HfIr₃ (space group Pm3̄m, no. 221) by PBEsol -> cell volume V 60.39 Å³, number of atoms in the cell 4
BaCa2Ag9 (space group R-3m) by r2SCAN -> cell volume V (hexagonal axes) 801.7 Å³, number of formula units Z 3